Simulation summary

Sc-Ru-Al compound Sc3RuAl2 (space group P4/mmm)
functional: mBEEF
cell volume V (6 atoms): 109.3 Å³

Ta-Ru-Al compound Ta3Ru8Al5 (space group I4/mmm)
functional: r2SCAN
cell volume V: 454.7 Å³
number of formula units Z: 2
volume per atom: 14.21 Å³

Ti3Ge (space group Cmcm)
functional: r2SCAN
cell volume V: 256.3 Å³
number of atoms in the cell: 16
volume per atom: 16.02 Å³

InGa2BSb4 (space group Pm)
functional: r2SCAN
cell volume V: 220.0 Å³
number of atoms in the cell: 8

Br2 I2 Ti1 (space group Cmmm)
functional: r2SCAN+D3(BJ)
cell volume V: 322.8 Å³
number of formula units Z: 2

B1 C1 Cr4 (space group Fdd2)
functional: PBEsol
cell volume V: 425.5 Å³
number of formula units Z: 8

C1 N1 Ta2 (space group Pmm2)
functional: PBE
cell volume V (4 atoms): 44.93 Å³

Cu3NbTe2Se2 (space group Cmm2)
functional: r2SCAN
cell volume V: 393.6 Å³
number of formula units Z: 2
volume per atom: 24.60 Å³